DFT results

| Compound | Symmetry | Functional | Calculated least direct gap with spin-orbit coupling [eV] |
|---|---|---|---|
| SbSF | Pnma | r²SCAN+rVV10 | 1.67 |
| Sr<sub>2</sub>CaPbSe<sub>4</sub> | P2/m, #10 | r²SCAN+rVV10 | 2.28 |
| Li2CaPbBr6 | R3 | r²SCAN+rVV10 | 3.40 |
| Tl2Ba4O6(CO3) | Cm | r²SCAN | 2.44 |
| Tl<sub>5</sub>AsSe<sub>4</sub>Br<sub>2</sub> | Amm2, #38 | r²SCAN+rVV10 | 0.84 |
| Pd<sub>2</sub>SnO<sub>6</sub> | C2/m, #12 | r²SCAN+rVV10 | 1.81 |
| Rb<sub>3</sub>YAc<sub>2</sub>Se<sub>6</sub> | C2/m, #12 | r²SCAN+rVV10 | 2.77 |
| Tl3BiSc2Se6 | C2/m | r²SCAN+rVV10 | 1.01 |